## InAl₃N₂P₂ (P3m1), (11-20) slab, film thickness 5.3 Å
DFT (r2SCAN) results
surface electron affinity: 4.1 eV

## KNO2 (P21/c), (010) surface, 14.3 Å film
hybrid DFT (HSE06) results
surface energy γ: 0.2 J m-2